First-principles data

We ran r²SCAN+rVV10 shifted to the HSE06 gap on Rb4Br3Cl in Pm-3m and found that its refractive index extrapolated to infinite wavelength is 1.59, its electronic contribution to the dielectric constant is 2.51, its index of refraction at 589 nm is 1.61, its Abbe no. is 41, its photon energy at which the direct absorption coefficient reaches 1 μm⁻¹ is 5.68 eV and its calculated optical absorption onset relative to Eg is 0.01 eV. We ran r²SCAN+U on AlCoCu2Sr2O7 in Ima2 and found that its EFG Vzz (Sr) is -8.78 ×10²¹ V/m², its EFG asymmetry parameter η at the Sr site is 0.61, its absolute value of the nuclear quadrupole coupling constant of strontium is 64.7 MHz, its Sr NQR frequency ν_NQR (highest line) is 10.5 MHz, its EFG Vzz (Cu) is -9.15 ×10²¹ V/m² and its EFG asymmetry parameter η at the Cu site is 0.04. When holes in the valence band of SmOCl in P4/nmm is calculated with DFT-HSE06, the absolute Seebeck coefficient S(T = 600 K) at doping level N = 1e+18 cm⁻³ is 810 μV K⁻¹, the absolute Seebeck coefficient S(T = 600 K) at doping level N = 1e+19 cm⁻³ is 612 μV K⁻¹, the absolute Seebeck coefficient S(T = 600 K) at doping level N = 1e+20 cm⁻³ is 415 μV K⁻¹ and the absolute Seebeck coefficient S(T = 600 K) at doping level N = 1e+21 cm⁻³ is 226 μV K⁻¹. When HfTa7SbTeO25 in Amm2 is calculated with a calculation of effective masses (r²SCAN on HSE06's structure, without spin-orbit coupling) (remark: or more), the heaviest principal electron mass is 50 m_e and the maximum eigenvalue of the hole effective-mass tensor is 50 m_e.